ordered Lu2S2Te0.5Se0.5 (space group #12) / SG4 / volume of the conventional unit cell (20 atoms): 520.0 Å³